{"compound": "tetragonal VMnMg6O8", "space_group": "P4/mmm, #123", "method": "r²SCAN+U", "energy above the ground-state hull [meV atom⁻¹]": 36, "theoretical density [g/cc]": 4.08}
{"compound": "α-europium(III) molybdate", "method": "DFT (r2SCAN)", "energy above the ground-state hull [meV atom⁻¹]": 0.0, "cohesive energy Ec [eV per atom]": 5.77, "theoretical density [g/cc]": 5.50}
{"compound": "monoclinic HfKCsS3", "space_group": "C2/c, #15", "method": "r²SCAN+rVV10", "energy above the ground-state hull [meV atom⁻¹]": 21, "cohesive energy Ec [eV per atom]": 4.67, "theoretical density [g/cc]": 4.04, "DFT+SOC formation energy [eV per atom]": -1.737}
{"compound": "monoclinic Li2VC2O6", "space_group": "P21/c, #14", "method": "r²SCAN+U", "energy above the ground-state hull [meV atom⁻¹]": 65, "theoretical density [g/cc]": 2.73}
{"compound": "monoclinic NaCs5Cl6", "space_group": "C2/m, #12", "method": "r²SCAN+rVV10", "energy above the ground-state hull [meV atom⁻¹]": 73, "cohesive energy Ec [eV per atom]": 3.31, "theoretical density [g/cc]": 3.31}
{"compound": "orthorhombic NbCuCs2S4", "space_group": "Fddd, #70", "method": "r²SCAN+rVV10", "energy above the ground-state hull [meV atom⁻¹]": 0.0, "cohesive energy Ec [eV per atom]": 4.39, "theoretical density [g/cc]": 3.80}
{"compound": "tetragonal TaCs3Cl7", "space_group": "P4/mbm, #127", "method": "r²SCAN+rVV10", "energy above the ground-state hull [meV atom⁻¹]": 36, "cohesive energy Ec [eV per atom]": 3.87, "theoretical density [g/cc]": 3.84, "DFT+SOC formation energy [eV per atom]": -2.062}
{"compound": "AgPbF6", "space_group": "P-1", "method": "DFT (r2SCAN)", "energy above the ground-state hull [meV atom⁻¹]": 2, "cohesive energy Ec [eV per atom]": 3.15, "theoretical density [g/cc]": 5.81, "DFT+SOC formation energy [eV per atom]": -1.747}